When orthorhombic CuMnO2F2 (Cmmm, No. 65) is calculated with BEEF-vdW (remark: other calculations of this phase find no net moment), the net moment per formula unit is 3.34 μB.
We ran r²SCAN on hexagonal Zn2InAlO5 (P63mc, No. 186) and found that its net moment per formula unit is 0.00 μB.
We ran revPBE on cubic AuInCr4Se8 (F-43m, No. 216) (remark: another spin order may be lower) and found that its net moment per formula unit is 11.98 μB.
We ran r²SCAN on stannite Cu2HgSiTe4 (I-42m, No. 121) and found that its net moment per formula unit is 0.00 μB.
When YMn2O4 (R-3m) is calculated with PBE+U (remark: another spin order may be lower), the net moment per formula unit is 9.00 μB.
We ran r2SCANh on Cu3SbSe4 (Pmn21) and found that its net moment per formula unit is 0.00 μB.
When orthorhombic NbVRh4Sn2 (Cmmm, No. 65) is calculated with r²SCAN (remark: not the ground state), the net moment per formula unit is 2.27 μB.
When monoclinic NaCrP2S7 (C2, No. 5) is calculated with LAK (remark: other calculations of this phase find no net moment), the net moment per formula unit is 3.00 μB.
When cubic ScOs2Sb (Fm-3m, No. 225) is calculated with r2SCAN+rVV10, the net moment per formula unit is 0.00 μB.
We ran GGA-PBEsol on trigonal NbCrSi3C5 (P3m1, No. 156) (remark: another spin order may be lower) and found that its net moment per formula unit is 1.39 μB.
When LaRhGa4 (Cmcm) is calculated with r2SCAN+rVV10, the net moment per formula unit is 0.00 μB.
We ran r²SCAN on cubic HoNi4Tl (F-43m, No. 216) (remark: 4f moments left out) and found that its net moment per formula unit is 0.00 μB.
We ran r²SCAN on cubic SrMgNiH4 (P213, No. 198) and found that its net moment per formula unit is 0.00 μB.
We ran r²SCAN on orthorhombic PbYCuSe3 (Cmcm, No. 63) and found that its net moment per formula unit is 0.00 μB.
When orthorhombic Rh3P (Pnma, No. 62) is calculated with r²SCAN, the net moment per formula unit is 0.00 μB.
We ran r2SCAN+rVV10 on RbH3P2O6 (P-1) and found that its net moment per formula unit is 0.00 μB.
When NiPt(CN)6 (Fm-3m) is calculated with r²SCAN, the net moment per formula unit is 0.00 μB.
We ran r2SCAN+rVV10 on orthorhombic TmGaS3 (Ama2, No. 40) (remark: 4f moments left out) and found that its net moment per formula unit is 0.00 μB.
We ran HSE on tetragonal Zn4TcN5 (I-4, No. 82) and found that its net moment per formula unit is 0.00 μB.
We ran r²SCAN on monoclinic PbAs2O6 (P21/m, No. 11) and found that its net moment per formula unit is 0.00 μB.
We ran optB86b-vdW on tetragonal SiP4S4 (P-4, No. 81) and found that its net moment per formula unit is 0.00 μB.
When orthorhombic Cs2RhO3 (Immm, No. 71) is calculated with r2SCAN+rVV10, the net moment per formula unit is 0.00 μB.
When triclinic Sr3IrO5 (P-1, No. 2) is calculated with r²SCAN (remark: the magnetic order is undecided), the net moment per formula unit is 0.67 μB.
We ran r2SCAN+SOC on tetragonal lead iron tantalate (P4/mmm, No. 123) (remark: not the ground state; doubtful: the k-mesh, or the interpolation on it, may be too coarse) and found that its net moment per formula unit is 4.89 μB.